Calculated properties

Within r²SCAN, Zr9In2Sn [P4/mmm] is found to have a states at Fermi level with spin-orbit coupling of 0.63 per eV per atom.